According to r2SCAN+rVV10, P63/mmc Re(10-10) on Pnma GeSe(100) has a shortest distance across of 2.42 Å and an interface dipole of 0.752 eV.
At the r2SCAN+rVV10 level, YB₄(100) deposited on HfGeTe₄(010) shows a shortest distance across of 2.21 Å and an interface dipole of -0.51 eV.
According to r2SCAN+rVV10, P-6m2 WC(11-20) on Pnma SrZnO2(001) has a shortest distance across of 1.90 Å and an interface dipole of 1.50 eV.
At the r2SCAN+rVV10 level, Ta₂GaC(0001) deposited on Sr₂Ge(100) shows a shortest distance across of 2.63 Å and an interface dipole of 3.03 eV.